Calculated properties

[r²SCAN+U] V2NaBr6 (Fdd2): energy above competing phases = 29 meV/atom
[r2SCAN] LuCsO2 (R3): energy above competing phases = 79 meV/atom